Calculated properties

Task: estimate the r2SCAN+rVV10 with HSE06 band edges result for C2/c Y2SiO5(11-1) on Pnma SnSe(100).
Answer: Ev(Y2SiO5) - Ev(SnSe) -3.28 eV and Ec(Y2SiO5) - Ec(SnSe) 2.29 eV

Task: estimate the r2SCAN+rVV10 with HSE06 band edges result for Si(100)/Bi2GeO5(100).
Answer: Ev(Si) - Ev(Bi2GeO5) 2.19 eV

Q: What does r2SCAN+rVV10 with HSE06 band edges give for Ca3PN(110)/LaLuO3(100)?
A: The Ev(Ca3PN) - Ev(LaLuO3) is 3.52 eV and the Ec(Ca3PN) - Ec(LaLuO3) is -1.42 eV.

Task: estimate the r2SCAN+rVV10 with HSE06 band edges result for PbBr2(001)/trigonal SiO2(10-10).
Answer: Ev(PbBr2) - Ev(SiO2) 1.75 eV and Ec(PbBr2) - Ec(SiO2) -2.60 eV

Task: estimate the r2SCAN+rVV10 with HSE06 band edges result for Bi2GeO5(110)/LaAsTe(100).
Answer: Ev(Bi2GeO5) - Ev(LaAsTe) -2.86 eV

Q: What does r2SCAN+rVV10 with HSE06 band edges give for ScAlN2(010) [wurtzite (10-10)]/CdF2(111)?
A: The Ev(ScAlN2) - Ev(CdF2) is 3.43 eV and the Ec(ScAlN2) - Ec(CdF2) is 2.41 eV.

Q: What does r2SCAN+rVV10 with HSE06 band edges give for Nd2O3(0001)/monoclinic BiVO4(110) (remark: 4f levels left out)?
A: The Ev(Nd2O3) - Ev(BiVO4) is 0.326 eV and the Ec(Nd2O3) - Ec(BiVO4) is 2.46 eV.

Q: What does r2SCAN+rVV10 with HSE06 band edges give for hexagonal MoTe2(0001)/K2S3(110)?
A: The Ev(MoTe2) - Ev(K2S3) is -0.233 eV and the Ec(MoTe2) - Ec(K2S3) is -1.39 eV.

Q: What does r2SCAN+rVV10 with HSE06 band edges give for Fm-3m KCl(110) on Fm-3m Mg2Ge(110), fit 2?
A: The Ev(KCl) - Ev(Mg2Ge) is -5.69 eV and the Ec(KCl) - Ec(Mg2Ge) is 0.480 eV.

Task: estimate the r2SCAN+rVV10 with dielectric-dependent hybrid r2SCAN band edges result for AgInS2(110)/Ge(110) (remark: not checked against measurements).
Answer: Ev(AgInS2) - Ev(Ge) -1.50 eV and Ec(AgInS2) - Ec(Ge) -0.36 eV

Q: What does r2SCAN+rVV10 with dielectric-dependent hybrid r2SCAN band edges give for I-42d ZnSnAs2(110) on P-4m2 InGaAs2(100) [zincblende (110)] (remark: not checked against measurements)?
A: The Ev(ZnSnAs2) - Ev(InGaAs2) is 0.02 eV and the Ec(ZnSnAs2) - Ec(InGaAs2) is 0.06 eV.

Task: estimate the r2SCAN+rVV10 with HSE06 band edges result for HfSe2(0001)/BP(111)B.
Answer: Ev(HfSe2) - Ev(BP) -0.25 eV and Ec(HfSe2) - Ec(BP) -1.20 eV

Task: estimate the r2SCAN+rVV10 with HSE06 band edges result for CaS(100)/MnTe(10-12).
Answer: Ev(CaS) - Ev(MnTe) -1.88 eV and Ec(CaS) - Ec(MnTe) 0.455 eV

Q: What does r2SCAN+rVV10 with HSE06 band edges give for Cs2TeCl6(111)/hexagonal MoTe2(0001)?
A: The Ev(Cs2TeCl6) - Ev(MoTe2) is -1.49 eV and the Ec(Cs2TeCl6) - Ec(MoTe2) is 0.49 eV.

Q: What does r2SCAN+rVV10 with HSE06 band edges give for P-3m1 BaMg2P2(0001) on I-42m Cu2HgGeS4(110)?
A: The Ev(BaMg2P2) - Ev(Cu2HgGeS4) is -0.03 eV and the Ec(BaMg2P2) - Ec(Cu2HgGeS4) is 0.64 eV.

Task: estimate the r2SCAN+rVV10 with HSE06 band edges result for GaP(100)/SrTiO3(100), coincidence cell 2.
Answer: Ev(GaP) - Ev(SrTiO3) 2.12 eV and Ec(GaP) - Ec(SrTiO3) 0.994 eV

Task: estimate the r2SCAN+rVV10 with HSE06 band edges result for SiO2(101) [I-42d]/CaF2(111).
Answer: Ev(SiO2) - Ev(CaF2) 0.310 eV and Ec(SiO2) - Ec(CaF2) -1.35 eV

Task: estimate the r2SCAN+rVV10 with HSE06 band edges result for BeTe(110)/AlInN2(100) [wurtzite (11-20)].
Answer: Ev(BeTe) - Ev(AlInN2) 0.85 eV and Ec(BeTe) - Ec(AlInN2) 0.72 eV

Q: What does r2SCAN+rVV10 with HSE06 band edges give for I-42d CuAlSe2(110) on Fd-3m Si(110)?
A: The Ev(CuAlSe2) - Ev(Si) is -0.781 eV and the Ec(CuAlSe2) - Ec(Si) is 0.413 eV.

Q: What does r2SCAN+rVV10 with HSE06 band edges give for trigonal GeO2(10-11)/GeSe(100)?
A: The Ev(GeO2) - Ev(GeSe) is -3.39 eV and the Ec(GeO2) - Ec(GeSe) is 0.71 eV.

Task: estimate the r2SCAN+rVV10 with HSE06 band edges result for SrIn2P2(0001)/hexagonal CdS(0001)B, coincidence cell 3.
Answer: Ev(SrIn2P2) - Ev(CdS) 1.21 eV and Ec(SrIn2P2) - Ec(CdS) 0.0256 eV

Q: What does r2SCAN+rVV10 with dielectric-dependent hybrid r2SCAN band edges give for I-42d MgGeAs2(110) on F-43m GaAs(110) (remark: not checked against measurements)?
A: The Ev(MgGeAs2) - Ev(GaAs) is -0.34 eV and the Ec(MgGeAs2) - Ec(GaAs) is -0.01 eV.

Task: estimate the r2SCAN+rVV10 with HSE06 band edges result for Pnma Sb2Se3(101) on Fm-3m CaSe(100), fit 2.
Answer: Ev(Sb2Se3) - Ev(CaSe) -0.504 eV and Ec(Sb2Se3) - Ec(CaSe) -2.01 eV

Task: estimate the r2SCAN+rVV10 with dielectric-dependent hybrid r2SCAN band edges result for F-43m GaAs(110) on I-42d AgInS2(110) (remark: not checked against measurements).
Answer: Ev(GaAs) - Ev(AgInS2) 0.98 eV and Ec(GaAs) - Ec(AgInS2) 0.57 eV